DFT results

With DFT-LDA, we obtain for YbMgO2 [R-3m] a volume of the unit cell (hexagonal axes, Z = 3) of 132.7 Å³.